Calculated properties

tetragonal HfNi$_{6}$Sb [#123] by r2SCAN (remark: metallic, and in good metals electrons carry most of the heat) → electronic thermal conductivity by Wiedemann Franz at 300 K 25 W/(m K), bulk over shear modulus 2.17, longitudinal sound speed 5.38 km/s, transverse sound speed 2.87 km/s, mean sound speed 3.21 km/s, Debye temperature 411 K, minimum lattice thermal conductivity 1.1 W/(m K)
L10 TiGa [P4/mmm] by r2SCAN (remark: metallic, and in good metals electrons carry most of the heat) → electronic thermal conductivity by Wiedemann Franz at 300 K 49 W/(m K), bulk over shear modulus 1.58, longitudinal sound speed 6.11 km/s, transverse sound speed 3.58 km/s, mean sound speed 3.97 km/s, Debye temperature 474 K, minimum lattice thermal conductivity 1.2 W/(m K)
rhombohedral Sc$_{2}$AsTe [#160] by r2SCAN (remark: metallic, and in good metals electrons carry most of the heat) → electronic thermal conductivity by Wiedemann Franz at 300 K 18 W/(m K), bulk over shear modulus 1.56, longitudinal sound speed 5.24 km/s, transverse sound speed 3.08 km/s, mean sound speed 3.41 km/s, Debye temperature 357 K, minimum lattice thermal conductivity 0.78 W/(m K)
hexagonal NdPdAs [#194] by r2SCAN (remark: metallic, and in good metals electrons carry most of the heat) → electronic thermal conductivity by Wiedemann Franz at 300 K 8.2 W/(m K), bulk over shear modulus 2.41, longitudinal sound speed 4.40 km/s, transverse sound speed 2.28 km/s, mean sound speed 2.55 km/s, Debye temperature 273 K, minimum lattice thermal conductivity 0.65 W/(m K)
tetragonal LaMg$_{4}$Ga$_{3}$ [#123] by r2SCAN (remark: metallic, and in good metals electrons carry most of the heat) → electronic thermal conductivity by Wiedemann Franz at 300 K 48 W/(m K), bulk over shear modulus 1.39, longitudinal sound speed 5.09 km/s, transverse sound speed 3.09 km/s, mean sound speed 3.41 km/s, Debye temperature 360 K, minimum lattice thermal conductivity 0.79 W/(m K)
hexagonal Ta$_{3}$AlC$_{2}$ [#194], T = 300 K by r2SCAN (remark: metallic, and in good metals electrons carry most of the heat; the lattice part leaves out scattering by electrons, so may be too high) → electronic thermal conductivity by Wiedemann Franz at 300 K 28 W/(m K), lattice thermal conductivity (a) 52 W/(m K), lattice thermal conductivity (b) 52 W/(m K), lattice thermal conductivity (c) 16 W/(m K)
cubic Er$_{6}$Cu$_{16}$Al$_{7}$ [#225] by r2SCAN (remark: metallic, and in good metals electrons carry most of the heat) → electronic thermal conductivity by Wiedemann Franz at 300 K 13 W/(m K), bulk over shear modulus 1.71, longitudinal sound speed 4.82 km/s, transverse sound speed 2.76 km/s, mean sound speed 3.07 km/s, Debye temperature 366 K, minimum lattice thermal conductivity 0.92 W/(m K)
tetragonal PtCu$_{6}$Ag [#123] by r2SCAN (remark: metallic, and in good metals electrons carry most of the heat) → electronic thermal conductivity by Wiedemann Franz at 300 K 240 W/(m K), bulk over shear modulus 2.72, longitudinal sound speed 4.68 km/s, transverse sound speed 2.32 km/s, mean sound speed 2.61 km/s, Debye temperature 333 K, minimum lattice thermal conductivity 0.95 W/(m K)
Sc8N5 [R-3m] by r2SCAN (remark: metallic, and in good metals electrons carry most of the heat) → electronic thermal conductivity by Wiedemann Franz at 300 K 21 W/(m K), bulk over shear modulus 1.77, longitudinal sound speed 7.56 km/s, transverse sound speed 4.29 km/s, mean sound speed 4.77 km/s, Debye temperature 582 K, minimum lattice thermal conductivity 1.5 W/(m K)
TiRhIrIn [I-4m2] by r2SCAN (remark: metallic, and in good metals electrons carry most of the heat) → electronic thermal conductivity by Wiedemann Franz at 300 K 51 W/(m K), bulk over shear modulus 2.30, longitudinal sound speed 5.25 km/s, transverse sound speed 2.75 km/s, mean sound speed 3.08 km/s, Debye temperature 367 K, minimum lattice thermal conductivity 0.96 W/(m K)
cubic Dy$_{3}$SnC [#221] by r2SCAN (remark: metallic, and in good metals electrons carry most of the heat) → electronic thermal conductivity by Wiedemann Franz at 300 K 22 W/(m K), bulk over shear modulus 1.31, longitudinal sound speed 4.51 km/s, transverse sound speed 2.78 km/s, mean sound speed 3.06 km/s, Debye temperature 320 K, minimum lattice thermal conductivity 0.69 W/(m K)
tetragonal TiRhCu$_{2}$ [#139] by r2SCAN (remark: metallic, and in good metals electrons carry most of the heat) → electronic thermal conductivity by Wiedemann Franz at 300 K 38 W/(m K), bulk over shear modulus 3.02, longitudinal sound speed 5.52 km/s, transverse sound speed 2.65 km/s, mean sound speed 2.98 km/s, Debye temperature 377 K, minimum lattice thermal conductivity 1.1 W/(m K)
orthorhombic NiAl$_{3}$ [#62] by r2SCAN (remark: metallic, and in good metals electrons carry most of the heat) → electronic thermal conductivity by Wiedemann Franz at 300 K 53 W/(m K), bulk over shear modulus 1.71, longitudinal sound speed 7.44 km/s, transverse sound speed 4.26 km/s, mean sound speed 4.73 km/s, Debye temperature 581 K, minimum lattice thermal conductivity 1.5 W/(m K)
trigonal Ta$_{4}$W$_{2}$Mo$_{3}$ [#164] by r2SCAN (remark: metallic, and in good metals electrons carry most of the heat) → electronic thermal conductivity by Wiedemann Franz at 300 K 120 W/(m K), bulk over shear modulus 2.73, longitudinal sound speed 4.94 km/s, transverse sound speed 2.45 km/s, mean sound speed 2.75 km/s, Debye temperature 321 K, minimum lattice thermal conductivity 0.84 W/(m K)
cubic TaW [#227], T = 300 K by r2SCAN (remark: metallic, and in good metals electrons carry most of the heat; the lattice part leaves out scattering by electrons, so may be too high) → electronic thermal conductivity by Wiedemann Franz at 300 K 100 W/(m K), lattice thermal conductivity 98 W/(m K), isotopically pure lattice thermal conductivity 110 W/(m K), lattice thermal conductivity in 100 nm grains 41 W/(m K), lattice thermal diffusivity 41 mm²/s, isochoric heat capacity 2.36 MJ/(m³ K), heat capacity weighted anharmonic linewidth percent of frequency 0.10
hexagonal ZrTiB$_{4}$ [#191] by r2SCAN (remark: metallic, and in good metals electrons carry most of the heat) → electronic thermal conductivity by Wiedemann Franz at 300 K 120 W/(m K), bulk over shear modulus 1.00, longitudinal sound speed 10.4 km/s, transverse sound speed 6.84 km/s, mean sound speed 7.49 km/s, Debye temperature 1057 K, minimum lattice thermal conductivity 3.0 W/(m K)